We ran r2SCAN+U on Ba$_2$LuFe$_3$O$_8$ in #123 and found that its ρ is 6.86 g cm⁻³.

When SbTeCl in #156 is calculated with r2SCAN+rVV10, the atomic volume is 31 Å^3/atom.